{"formula": "ZnIrCoNb", "sg": "F-43m", "case": "(100) surface, half a layer of CoIr termination above NbZn", "xc": "DFT (r2SCAN)", "electron work function [eV]": 4.3}
{"formula": "Rh₂NiTi", "sg": "P6₃/mmc", "case": "(10-10) surface", "xc": "DFT (r2SCAN)", "electron work function [eV]": 4.5}
{"formula": "tetragonal Sn₃Ru₂", "case": "(100) surface, Sn termination above Sn and 2 Ru", "xc": "DFT (r2SCAN)", "electron work function [eV]": 4.4}
{"formula": "Ru₃V", "sg": "Pm-3m", "case": "(111) surface, 6.5 Å slab", "xc": "rMS-RPBEl", "electron work function [eV]": 4.7}